SnClI [Pnma] (+0.5% uniaxial strain along [010]) was studied in r2SCAN+rVV10, where its energy relative to the unstrained structure equals 0.041 meV per atom and its σ (uniaxial, tension positive) equals 0.111 GPa.
Free carriers (electrons) in Si2BAs [I-42d] was studied in r2SCAN + SOC (remark: The undoped crystal's own electrons and holes change the coefficient by 10 μV/K or more up to 10¹⁸ per cm³ at 300 K, up to 10¹⁹ at 600 K and up to 10²⁰ at 900 K, and the second set's often at heavier doping and lower temperature too. Those values hang on the gap, and on giving electrons and holes the same relaxation time. r2SCAN usually makes a gap too narrow. HSE06 gives these bands a gap of 0.58 eV), where its Seebeck coefficient α for a doping density of 1e+18/cm³ at room temperature equals -434 μV K⁻¹, its Seebeck coefficient α for a doping density of 1e+19/cm³ at room temperature equals -263 μV K⁻¹, its Seebeck coefficient α for a doping density of 1e+20/cm³ at room temperature equals -104 μV K⁻¹ and its Seebeck coefficient α for a doping density of 1e+21/cm³ at room temperature equals -21 μV K⁻¹.
Within r2SCAN meta-GGA, HfVCAs [P63mc] is found to have a reflectance at 450 nm of 45 %, a reflectance at 550 nm of 44 %, a reflectance at 633 nm of 49 % and a reflectance at 650 nm of 50 %.
Within r2SCAN meta-GGA, Mg3Cu2In [P4/mmm] (remark: without LO-TO splitting) is found to have a highest Γ-point phonon frequency of 269 cm^-1.
W2TiMoTe8 [P-6m2] (-0.75% strain applied along the [11-20] axis) was studied in HISS (remark: doubtful), where its calculated minimum direct energy gap equals 0.835 eV.
Within r2SCAN+U, MgMn2F6 [P42/mnm] is found to have a shear modulus of elasticity of 35.5 GPa, an elastic modulus of 95.0 GPa, a Poisson ratio of 0.34, a ρ of 3.70 g/cm³, a B of 97.4 GPa and an elastic anisotropy (universal index) of 2.0.
CaFeSbO5 [C2/c] was studied in r2SCAN+U (remark: without LO-TO splitting), where its highest Γ-point phonon frequency equals 817 cm^-1.
C10H20CuN2O4 [P1] was studied in r2SCAN+rVV10, where its Nv at room temperature equals 3.2e+20 cm⁻³, its spacing between the uppermost valence band and the next one of like spin equals 0.97 eV and its energy distance to the opposite-spin VBM equals 0.63 eV.
Within r2SCAN meta-GGA, Mg3Zr8N11 [R-3m] is found to have a ρ of 6.15 g/cm³, an energy relative to competing phases of 43 meV per atom, a cohesive energy of 6.45 eV atom⁻¹ and an electronic density of states at the Fermi level N(EF) of 0.17 per eV per atom.
Within r2SCAN+rVV10, La3ScTe6 [Pnnm] is found to have an E_hull of 0.0 meV per atom, a cohesive energy of 4.98 eV atom⁻¹, a ρ of 6.29 g/cm³ and a SOC-corrected formation energy of -1.782 eV atom⁻¹.
double perovskite Ca2CoTeO6 was studied in r2SCAN+U, where its cv at 298 K equals 0.534 J/g·K.
Within DFT (PBEsol), WNi4Al3 [I4/mmm] is found to have a lowest zone-center optical phonon frequency (negative if imaginary) of 67.77 cm^-1.
A (010)-oriented surface of Y2(CO3)2(C2O4)·2H2O [Cmcm] (terminated by half a plane of O, with C beneath, from the bulk band edges) was studied in r2SCAN+rVV10, where its surface electron affinity equals 4.32 eV.
Ba2CoAuN [P4/mmm] (-1% isotropic strain within the (001) plane) was studied in r2SCAN meta-GGA, where its a-axis lattice constant equals 5.689 angstrom, its unit-cell parameter c equals 3.546 angstrom, its ρ equals 7.879 g/cm³, its mean NN distance equals 2.517 angstrom, its minimum distance from N to its nearest neighbors equals 1.773 angstrom and its d_max from N to its first coordination shell equals 1.773 angstrom.
Ti4PSe5 [C2/m] was studied in r2SCAN meta-GGA, where its absorptive part ε2 of the interband dielectric function averaged from 800 to 2500 nm equals 22.
orthorhombic Si2N2O(110) covered by orthorhombic Gd3GaO6(110) was studied in r2SCAN+rVV10, where its work of separation per unit area equals 2.25 J/m², its d_min (film–substrate) equals 1.59 angstrom and its interface dipole equals -2.24 eV.